Simulation summary

Calculations on LaBe2Al in R-3m with r2SCAN meta-GGA yield a conventional cell volume (hexagonal axes) of 221.3 Å³ and a number of formula units Z of 3. With rMS-RPBEl, we obtain for TaNbC2 in P-6m2 a conventional cell volume of 52.44 Å³, a number of formula units Z of 1 and a volume per atom of 13.11 Å³.